Computed values

Within r²SCAN+rVV10, SrSn2Br6·5H2O in C2/c is found to have a DOS effective mass md* of the conduction band of 4.5 m₀, a conduction-band effective DOS at 300 K of 2.4e+20 cm^-3, an energy offset of the second conduction band from the first of 0.07 eV, an effective mass of holes of 4.0 m₀, a density of states effective mass of holes of 5.7 m₀ and an effective density of states at the valence band edge at 300 K of 3.4e+20 cm^-3.